Calculated properties

h-zirconium ruthenium phosphide (P-62m) by vdW-DF → unit-cell volume (9 atoms) 144.2 Å³
Ca1 Cr1 Cs1 F6 (Imma) by r2SCAN+U → unit-cell volume (36 atoms) 624.2 Å³
In10Sb3PAs6 (P1) by GGA-PBEsol → unit-cell volume 595.5 Å³, number of atoms in the cell 20, volume per atom 29.78 Å³
Bi2 Cd1 Cu2 Sn1 (P-4m2) by BLYP → unit-cell volume 154.6 Å³, number of formula units Z 1
As1 Ca1 H1 Ni1 (P3m1) by r²SCAN → unit-cell volume (4 atoms) 59.40 Å³
cubic SrZrO3 (Pm-3m) by GGA-PBEsol → unit-cell volume (5 atoms) 70.63 Å³
V2PdAgS4 (P312) by GGA-PBEsol → unit-cell volume (Z = 3) 377.8 Å³
K1 Se3 Tl1 (Cmc2_1) by GGA-PBEsol → unit-cell volume (Z = 4) 562.9 Å³, volume per atom 28.15 Å³
S2 Te1 Zn3 (P3m1) by Stillinger-Weber (force field) → unit-cell volume (6 atoms) 137.3 Å³
C4 Hf1 Nb2 Sc1 (R-3m) by r²SCAN → unit-cell volume (hexagonal axes) 283.2 Å³, number of atoms in the cell 24
Ge2 Si4 Ti2 V1 (C222) by GGA-PBEsol → unit-cell volume 250.1 Å³, number of atoms in the cell 18
Ac2 As1 H3 (C2/m) by r²SCAN → unit-cell volume (Z = 4) 466.1 Å³